With r²SCAN+rVV10, we obtain for orthorhombic ScSeTe (Cmcm, No. 63) a real part of the dielectric constant at a wavelength of 633 nm of 9.4 and an imaginary part of the dielectric function at 633 nm of 7.9.
Calculations on rhombohedral Al3Ca2Ir (R-3m, No. 166) with r2SCAN yield a real part of the dielectric constant at a wavelength of 633 nm of -9.8 and an imaginary part of the dielectric function at 633 nm of 14.
With r2SCAN, we obtain for hexagonal C2InNb4Se (P-6m2, No. 187) a real part of the dielectric constant at a wavelength of 633 nm of -0.11 and an imaginary part of the dielectric function at 633 nm of 17.
With r2SCAN, we obtain for cubic HfIr3 (Pm-3m, No. 221) a real part of the dielectric constant at a wavelength of 633 nm of 3.4 and an imaginary part of the dielectric function at 633 nm of 22.
With r2SCAN, we obtain for orthorhombic AuGaLa (Imm2, No. 44) a real part of the dielectric constant at a wavelength of 633 nm of 1.3 and an imaginary part of the dielectric function at 633 nm of 21.
Calculations on tetragonal Th2Tl (I4/mcm, No. 140) with r2SCAN yield a real part of the dielectric constant at a wavelength of 633 nm of -11 and an imaginary part of the dielectric function at 633 nm of 27.
Calculations on orthorhombic GaNiY (Pnma, No. 62) with r2SCAN yield a real part of the dielectric constant at a wavelength of 633 nm of -3.3 and an imaginary part of the dielectric function at 633 nm of 18.
With r2SCAN, we obtain for monoclinic Ca3Cu2Mg4 (C2/m, No. 12) a real part of the dielectric constant at a wavelength of 633 nm of -15 and an imaginary part of the dielectric function at 633 nm of 8.7.
Calculations on monoclinic La3Mg3Ni2 (C2/m, No. 12) with r2SCAN yield a real part of the dielectric constant at a wavelength of 633 nm of -3.4 and an imaginary part of the dielectric function at 633 nm of 18.
With r²SCAN+rVV10, we obtain for In2SnBi (P4mm) a real part of the dielectric constant at a wavelength of 633 nm of -35 and an imaginary part of the dielectric function at 633 nm of 27.
With r2SCAN, we obtain for hexagonal CSc2Se (P63/mmc, No. 194) a real part of the dielectric constant at a wavelength of 633 nm of 13 and an imaginary part of the dielectric function at 633 nm of 11.
Calculations on orthorhombic AlB4Zr3 (Pmmm, No. 47) with r2SCAN yield a real part of the dielectric constant at a wavelength of 633 nm of 6.8 and an imaginary part of the dielectric function at 633 nm of 20.
Calculations on hexagonal B6V2Y (P6/mmm, No. 191) with r2SCAN yield a real part of the dielectric constant at a wavelength of 633 nm of 5.3 and an imaginary part of the dielectric function at 633 nm of 21.
Calculations on monoclinic PdRbSe (C2/m, No. 12) with r²SCAN+rVV10 yield a real part of the dielectric constant at a wavelength of 633 nm of 3.2 and an imaginary part of the dielectric function at 633 nm of 2.1.
With r2SCAN, we obtain for tetragonal Pd4Sb3Sr2Zn (P-4m2, No. 115) a real part of the dielectric constant at a wavelength of 633 nm of -5.1 and an imaginary part of the dielectric function at 633 nm of 11.
Calculations on ScPt2Sn (Pmmn) with r2SCAN yield a real part of the dielectric constant at a wavelength of 633 nm of 0.52 and an imaginary part of the dielectric function at 633 nm of 17.
Calculations on orthorhombic Al3Cu8Y3 (Immm, No. 71) with r2SCAN yield a real part of the dielectric constant at a wavelength of 633 nm of -12 and an imaginary part of the dielectric function at 633 nm of 15.
Calculations on rhombohedral In4LaS8Sn (R3m, No. 160) with r²SCAN+rVV10 yield a real part of the dielectric constant at a wavelength of 633 nm of 8.3 and an imaginary part of the dielectric function at 633 nm of 3.3.
With r2SCAN, we obtain for SrCu2Al9 (I41/amd) a real part of the dielectric constant at a wavelength of 633 nm of -27 and an imaginary part of the dielectric function at 633 nm of 26.
Calculations on tetragonal CuSc2Zn (P4/mmm, No. 123) with r2SCAN yield a real part of the dielectric constant at a wavelength of 633 nm of -0.20 and an imaginary part of the dielectric function at 633 nm of 11.
Calculations on Ac3SiSe2 (Immm) with r²SCAN+rVV10 yield a real part of the dielectric constant at a wavelength of 633 nm of 4.0 and an imaginary part of the dielectric function at 633 nm of 5.1.
With r²SCAN+rVV10, we obtain for monoclinic Bi2In3La (C2/c, No. 15) a real part of the dielectric constant at a wavelength of 633 nm of -16 and an imaginary part of the dielectric function at 633 nm of 26.
With r2SCAN, we obtain for tetragonal AgAs4Cu3La2 (P-4m2, No. 115) a real part of the dielectric constant at a wavelength of 633 nm of 7.5 and an imaginary part of the dielectric function at 633 nm of 22.
With r2SCAN, we obtain for hexagonal In2Mg3Pt3 (P63/mcm, No. 193) a real part of the dielectric constant at a wavelength of 633 nm of -16 and an imaginary part of the dielectric function at 633 nm of 12.
Calculations on Zr5P2Te4 (R-3m) with r²SCAN+rVV10 yield a real part of the dielectric constant at a wavelength of 633 nm of 4.0 and an imaginary part of the dielectric function at 633 nm of 16.
With r2SCAN, we obtain for rhombohedral Al4LaPd2Rh (R-3m, No. 166) a real part of the dielectric constant at a wavelength of 633 nm of -3.6 and an imaginary part of the dielectric function at 633 nm of 13.
Calculations on tetragonal HfNi6Sn (P4/mmm, No. 123) with r2SCAN yield a real part of the dielectric constant at a wavelength of 633 nm of -14 and an imaginary part of the dielectric function at 633 nm of 28.
Calculations on tetragonal Al14Ti (P42/mnm, No. 136) with r2SCAN yield a real part of the dielectric constant at a wavelength of 633 nm of -35 and an imaginary part of the dielectric function at 633 nm of 41.
With r2SCAN, we obtain for tetragonal Fe2Ge2Sm (I4/mmm, No. 139) a real part of the dielectric constant at a wavelength of 633 nm of -0.33 and an imaginary part of the dielectric function at 633 nm of 15.
With r²SCAN+rVV10, we obtain for Yb2CdSb2 (Cmc21) a real part of the dielectric constant at a wavelength of 633 nm of 13 and an imaginary part of the dielectric function at 633 nm of 5.5.
Calculations on La2CoCuN (P4/mmm) with r2SCAN yield a real part of the dielectric constant at a wavelength of 633 nm of 0.15 and an imaginary part of the dielectric function at 633 nm of 17.
Calculations on hexagonal Ni6Si4Sr (P-6m2, No. 187) with r2SCAN yield a real part of the dielectric constant at a wavelength of 633 nm of -0.38 and an imaginary part of the dielectric function at 633 nm of 17.